Computed values

Ba2LuGaSnO3 (P4/nmm, No. 129), (203) surface | DFT (r2SCAN) | work function: 2.1 eV
RuP2O7 (P-1, No. 2) | DFT (r2SCAN) | bulk modulus: 69 GPa